{"formula": "MgPdPt2O6", "sg": "Cmmm", "case": "Er replacing Pd", "xc": "r²SCAN with HSE06 band edges", "remark": "further charges may be stable", "number of unpaired non-4f electrons (q = +1)": 0.00, "number of unpaired non-4f electrons (q = 0)": 1}